First-principles data

We ran Boltzmann equation in PET-MAD, on a structure that the potential relaxed and DFT didn't, with Ga's mass set to 102.9 on hexagonal GaAlO$_{3}$ [P6$_{3}$/mmc, no. 194] (temperature: 300, mass of: Ga, mass: 102.9) and found that its share of the lattice thermal conductivity that is tunnelling between modes at 300 K by the Boltzmann equation in a learned potential, with one element's mass changed is 3.56 %, its share of the heat-carrying phonons' scattering that is by four-phonon collisions at 300 K by the Boltzmann equation in a learned potential, with one element's mass changed is 3.8 %, its free path beyond which half of the heat is carried at 300 K by the Boltzmann equation in a learned potential, with one element's mass changed is 12.9 nm, its lattice thermal conductivity along a at 300 K by the Boltzmann equation in a learned potential, with one element's mass changed is 13.56 W/(m K), its lattice thermal conductivity along b at 300 K by the Boltzmann equation in a learned potential, with one element's mass changed is 13.56 W/(m K) and its lattice thermal conductivity along c at 300 K by the Boltzmann equation in a learned potential, with one element's mass changed is 11.23 W/(m K).